Calculated properties

## In2GaAlP4 [P3m1]
GGA-PBE results
unit cell volume: 188.7 Å³
number of formula units Z: 1

## LuCu6Al6 [Immm, #71]
PET-OMAD-S (machine-learned potential) results
unit cell volume (26 atoms): 363.0 Å³

## GaN [P-6m2, #187]
optB88-vdW results
cell volume V (4 atoms): 55.25 Å³

## CaAgAs [F-43m, #216]
WC results
unit-cell volume: 271.1 Å³
number of atoms in the cell: 12

## PbSn [Pmma]
WC results
volume of the unit cell (4 atoms): 154.6 Å³
volume per atom: 38.64 Å³

## SrNi2As2 [P4/nmm]
SevenNet-l3i5 (machine-learned potential) results
cell volume V: 176.3 Å³
number of formula units Z: 2

## Ba2TeH2 [I4/mmm]
SevenNet-0 (machine-learned potential) results
unit-cell volume (Z = 2): 278.8 Å³

## SrP [Immm]
PET-OMat-S (machine-learned potential) results
cell volume (8 atoms): 242.3 Å³

## Cs2NaInBr3Cl3 [Fmm2]
r2SCAN+D3(BJ) results
volume of the unit cell (Z = 4): 1258 Å³

## Hf2ZrTiO8 [C222]
r²SCAN results
unit-cell volume: 322.5 Å³
number of atoms in the cell: 24

## Sn2PtSe6 [P-31m, #162]
r2SCAN+rVV10 results
volume of the unit cell (Z = 1): 226.7 Å³
volume per atom: 25.19 Å³

## URuSb2 [P4/nmm, #129]
HSE results
remark: doubtful
cell volume V: 178.9 Å³
number of atoms in the cell: 8